Computed values

[r²SCAN] HfIn2 in #62: ΔHf = -0.2 eV per atom
[r²SCAN] (151)-oriented Ga7Ni2Y3 surface in #65, no spin: specific surface energy = 1.3 J m-2
[r²SCAN] CuAgGa4 in P4/mmm: bulk elastic modulus = 78 GPa
[r²SCAN] CrGaMgS4 in #74: second-order elastic constant C11 = 143 GPa, second-order elastic constant C12 = 38.9 GPa, second-order elastic constant C13 = 71.7 GPa, second-order elastic constant C22 = 144 GPa, second-order elastic constant C23 = 70.0 GPa, second-order elastic constant C33 = 116 GPa
[r²SCAN] (111)-oriented monoclinic perovskite bismuth scandate surface, top layer a half layer of O, then Bi, from the bulk band edges: VBM depth below vacuum = 5.6 eV
[BEEF-vdW] GeMn2Rh3 in #164: mean density of states in a window of roughly ±0.2 eV centred on EF = 0.257 states/eV per atom, spin polarisation near the Fermi level = 77.48 %, largest local spin magnetic moment μ_spin = 3.655 μB
[HSE] Ag2BaSe2 in #164: calculated Eg = 1.6 eV
[r²SCAN+rVV10] amorphous Si71Ca29 oxide (remark: a learned potential made the glass; this method failed its lab check; its conductivities tend to be low): harmonic (Allen-Feldman) thermal conductivity at 600 K = 0.945 W/m-K
[r²SCAN] FeMnSiV in #216: bulk elastic modulus = 279 GPa
[r²SCAN] AuIn3Pd12 in #123: Pd 4d projected DOS at the Fermi level (states/eV per Pd atom) = 0.76, Au 5d projected DOS at the Fermi level (states/eV per Au atom) = 0.12, In 5s projected DOS at the Fermi level (states/eV per In atom) = 0.14, In 5p projected DOS at the Fermi level (states/eV per In atom) = 0.13
[HSE] tungsten disulfide in #187, Pr_W, site 1a at 0 0 0 (remark: further charges may be stable; 4f levels left out): trap level Et − Ev (0/−1) = 0.32 eV, trap depth Ec − Et (0/−1) = 1.36 eV
[HSE] Co2V2O5(SeO3)2 in P21/m, (102) surface, ending in O over O, 3 O, O4Se, Co2V2O2 and Se, from the bulk band edges: VBM depth below vacuum = 7.2 eV
[r²SCAN] Ge2SnY2 in #65: ħω_p (intraband, unscreened) = 4.47 eV, minimum unscreened plasma energy over polarizations = 3.90 eV, energy of the lowest-lying plasmon = 15.19 eV, −Re(ε)/Im(ε) at a wavelength of 633 nm = 0.01, percentage of solar radiation absorbed by an opaque slab = 42 %, visible light transmittance of a 10 nm film = 22 %
[PET-OMat-S (machine-learned potential)] Ga2SSe2 in #44: Hill shear modulus = 20.33 GPa, modulus of elasticity (Hill average) = 48.09 GPa, Poisson's ratio (Hill) = 0.183, aggregate compressional wave velocity VP = 3.486 km s⁻¹, polycrystalline shear wave velocity = 2.171 km s⁻¹, Debye temperature derived from elastic moduli = 242.4 K
[HSE] monoclinic hafnium oxide in #14, interstitial K (K_i) diffusion, q = +1: migration barrier Em in the [0 1 0] direction = 2.25 eV
[r²SCAN] La2YHfP4 in P2/m: ρλ figure of merit along the worst transport axis = 27.0 ×10⁻¹⁶ Ω m²
[HSE] ScSbS2 in C2/c: mean density of states in a window of roughly ±0.2 eV centred on EF = 0.151 states/eV per atom
[r²SCAN] Nb4O6Sr in #123, at 600 K: median group speed of heat-carrying modes in the direction of best heat conduction = 2.4 km s⁻¹, median relaxation time τ of the heat carriers in the direction of maximum thermal conductivity = 1.4 ps
[r²SCAN+rVV10] AgInSeS in I212121: minimum indium–sulfur bond distance d_min = 2.49 angstrom, minimum silver–sulfur bond distance d_min = 2.52 angstrom, minimum indium–selenium bond distance d_min = 2.58 angstrom
[r²SCAN] CrB-type strontium monosilicide: ρ (I ∥ a) at room temperature = 50 μΩ cm, ρ (I ∥ b) at room temperature = 98 μΩ cm, electrical resistivity along the c axis at room temperature = 24 μΩ cm
[r²SCAN] AuCaPtY in #38: calculated Eg = 0.0 eV
[r²SCAN+rVV10] B2BeC2 in #59: mass density = 2.34 g/cm^3, energy above the convex hull of competing phases = 12 meV atom⁻¹, atomisation energy per atom = 6.53 eV per atom
[HSEsol] MgCN2 in R-3m: calculated Eg = 5.1 eV
[LDA] Pt4TaV3 in #139: calculated Eg = 0.0 eV